According to r²SCAN+SOC, TaNbCo4Al6 [I4/mmm, tetragonal] (-0.5% (100) biaxial strain) has a density of states within about 0.4 eV of the Fermi energy of 0.482 states/eV per atom, an energy relative to the unstrained structure of 0.693 meV per atom and a mean in-plane stress σ∥ (positive = tensile) of -1.660 GPa.

At the DFT-r2SCAN level, Y2TiS5 [Pnma, orthorhombic] shows a c-axis hole mass mh,c of 0.44 m₀, a mh* along b of 0.64 m₀ and a mh* along a of 0.96 m₀.

According to DFT-HSE06, Sr2CN2BrI [Cm, monoclinic] has a calculated energy band gap of 5.09 eV.

At the DFT-r2SCAN level, Hf4Nb2C3S3 [C2/c, monoclinic] shows a Drude plasma frequency of 3.88 eV, an RMS Fermi velocity of 4.84 ×10⁵ m/s, a ρ0λ product of 17.1 ×10⁻¹⁶ Ω m², a plasma frequency along the direction where it is lowest of 2.32 eV, a max. plasma freq. of 4.61 eV and a ρ0λ along the best axis of 12.4 ×10⁻¹⁶ Ω m².

According to r²SCAN+rVV10, amorphous Se0.5Sb0.36As0.14 (remark: a learned potential made the glass; this method failed its lab check; its conductivities tend to be low) has a κAF(100 K) of 0.147 W m-1 K-1, a κAF(150 K) of 0.157 W m-1 K-1, a κAF(200 K) of 0.161 W m-1 K-1, a κAF(250 K) of 0.163 W m-1 K-1, a κAF(400 K) of 0.165 W m-1 K-1 and a κAF(500 K) of 0.165 W m-1 K-1.

At the DFT-r2SCAN level, MnRhCoGe [F-43m, cubic] (ε_[111] = +2%, uniaxial) shows a density of states within about 0.2 eV of the Fermi energy of 0.272 states/eV per atom, an avg. Fermi velocity vF of 6.503 10⁵ m/s, a spin polarisation in the vicinity of the Fermi level of 69.88 %, a maximum local spin moment of 3.623 μB, a M_orb for the most magnetic atomic species of 0.017 μB and an energy relative to the unstrained structure of 4.098 meV per atom.

According to r²SCAN+U, MgZnV2O6 [Cm] has a band-gap shift per unit pressure of -7.1 meV/GPa, a calculated dE_g/d ln V of 0.66 eV, a calculated rate of change of the minimum vertical gap with the natural logarithm of volume of 0.18 eV, a relative change in magnetic moment per unit volumetric strain, (dM/M)/(dV/V) of 0.17 and a bulk modulus of 92.4 GPa.

According to DFT-r2SCAN, Ti2Ta2CoRu3Al8 [Fmm2, orthorhombic] has a mean interatomic distance between ruthenium and its 12 nearest neighbouring atoms of 2.682 angstrom.

According to r²SCAN+rVV10, Ag2In2Te3S [C2, monoclinic] has a C11 of 63.8 GPa, a C12 of 40.1 GPa, a C13 of 31.3 GPa, a C22 of 58.8 GPa, a C23 of 40.6 GPa and a C33 of 58.1 GPa.

At the r²SCAN+rVV10 level, Au2SeS [Cm, monoclinic] shows an intralayer electron effective mass of 0.24 m₀, an electron density-of-states effective mass of 0.82 m₀, a conduction band effective density of states Nc at 300 K of 1.9e+19 cm⁻³, a spacing of the two lowest CBs of 3.26 eV, an effective mass of holes of 0.54 m₀ and an in-plane hole effective mass m*h,∥ of 0.61 m₀.

At the DFT-HSE06 level, Ba2GaO3Br [P4/nmm, tetragonal] (at a pressure of 6 GPa) shows a me* of 0.39 m₀.

According to DFT-r2SCAN, Ta4WGe3 [I4/mcm, tetragonal] has an average vacancy-set energy of 1.40 eV.